First-principles data

## V6WMo (P4/mmm)
DFT (r2SCAN) results
unit cell volume: 110.7 Å³
number of formula units Z: 1
volume per atom: 13.84 Å³

## La2RuSi (R3m)
DFT (r2SCAN) results
conventional cell volume (hexagonal axes): 359.2 Å³
number of atoms in the cell: 12

## ZrPbO4 (I-4m2)
SevenNet-l3i5 (machine-learned potential) results
unit cell volume (Z = 2): 190.4 Å³

## Mn2Pt (I4/mmm)
DFT (r2SCAN) results
unit-cell volume: 89.58 Å³
number of formula units Z: 2

## orthorhombic indium monosulfide
DFT (LDA) results
volume of the unit cell: 177.0 Å³
number of atoms in the cell: 8
volume per atom: 22.12 Å³

## L10 VIr (P4/mmm)
SCAN results
volume of the conventional unit cell (Z = 1): 26.54 Å³

## ordered ZnSe0.5Te0.5 (P3m1)
DFT (r2SCAN) results
cell volume V: 102.5 Å³
number of atoms in the cell: 4

## In2GaSb3 (Imm2)
DFT (PBEsol) results
unit-cell volume: 387.2 Å³
number of atoms in the cell: 12
volume per atom: 32.27 Å³

## NiSn (Pmmn)
PET-MAD-S 1.6 (machine-learned potential) results
unit-cell volume (Z = 2): 66.01 Å³

## YMg5Pd3Zn3 (Imm2)
DFT (r2SCAN) results
volume of the unit cell (24 atoms): 420.0 Å³

## Sr2MnRuO6 (I4/m)
hybrid DFT (HSE06) results
cell volume: 238.4 Å³
number of formula units Z: 2

## MgZrFe4 (F-43m)
EAM (force field) results
cell volume: 336.3 Å³
number of atoms in the cell: 24

## MnCo3Ni4Ge4 (P-3m1)
DFT (r2SCAN) results
unit cell volume: 142.7 Å³
number of atoms in the cell: 12

## CuZn2O3 (I-4m2)
MACE-MPA-0 (machine-learned potential) results
volume of the unit cell (Z = 2): 147.4 Å³
volume per atom: 12.28 Å³

## Y2BiNpO8 (Cmmm)
DFT (r2SCAN) results
unit-cell volume: 355.9 Å³
number of atoms in the cell: 24

## Zn7S2Se5 (R3m)
DFT (PBE) results
volume of the conventional unit cell (hexagonal axes): 949.3 Å³
number of formula units Z: 3

## Ba2CPNBr2 (Cm)
DFT (r2SCAN) results
volume of the unit cell: 429.3 Å³
number of atoms in the cell: 14

## SrPtGa2Si (I4mm)
DFT (r2SCAN) results
unit cell volume (Z = 2): 197.9 Å³

## TiSiO4 (I41/a)
DFT (PBEsol) results
cell volume V (24 atoms): 211.2 Å³
volume per atom: 8.800 Å³

## Ti3TaNb2GeSi2 (Amm2)
PET-MAD-S 1.6 (machine-learned potential) results
cell volume: 287.9 Å³
number of atoms in the cell: 18
volume per atom: 15.99 Å³

## Mo2S3Se (C2/m)
PET-OMat-S+D3(BJ) (machine-learned potential) results
unit-cell volume: 434.0 Å³
number of formula units Z: 4

## Al2B3N4As (Imm2)
PET-OMAD-S (machine-learned potential) results
unit cell volume: 180.8 Å³
number of atoms in the cell: 20

## Cu13O7 (P-1)
r2SCAN+U results
unit-cell volume: 509.2 Å³
number of atoms in the cell: 40

## LaBiSc2O6 (R3)
hybrid DFT (HSE06) results
cell volume V (hexagonal axes): 406.2 Å³
number of formula units Z: 3